DFT results

formula & symmetry & method & result \\
\hline
BaCu2 & P6/mmm, hexagonal & HSE06 & min. optical phonon freq. at Γ (imag. as negative) 97.09 cm-1 \\
Ge4PbSi10Sn & Amm2, orthorhombic & SevenNet-0 (machine-learned potential) & heat of formation 0.11 eV per atom \\
MnPdTe2 & R3m, rhombohedral & r2SCAN+rVV10 & magnetic moment per atom 0.94 Bohr magnetons per atom \\
vanadium diantimonide & I4/mcm, tetragonal & LDA & average DOS within approximately ±0.2 eV of the Fermi level 0.839 states/eV per atom \\